First-principles data

## YCuIn2 (I4/mmm, No. 139)
linear response in r2SCAN results
electron-phonon coupling parameter λel-ph: 0.30

## TbScSe2 (C2/m)
linear response in r2SCAN results
electron-phonon coupling parameter λel-ph: 1.13

## LiIn4Se5 (I4/m, No. 87)
linear response in PBEsol results
electron-phonon coupling parameter λel-ph: 0.65

## half-Heusler ScPtSn
linear response in r2SCAN results
electron-phonon coupling parameter λel-ph: 0.43

## Ti3Nb2C3N2 (R3m, No. 160)
linear response in r2SCAN results
electron-phonon coupling parameter λel-ph: 0.16

## Hf5Si3 (I4/mcm, No. 140)
linear response in PBEsol results
electron-phonon coupling parameter λel-ph: 0.58

## Y2Ni (Pnma, No. 62), spin-orbit: if heavy
linear response in r2SCAN results
electron-phonon coupling parameter λel-ph: 0.611

## Y2PaRu2 (Immm, No. 71)
linear response in r2SCAN results
electron-phonon coupling parameter λel-ph: 0.96